First-principles data

DFT-r2SCAN predicts that HfOSTi (P3̄m1) has a unit cell volume (Z = 2) of 106.1 Å³.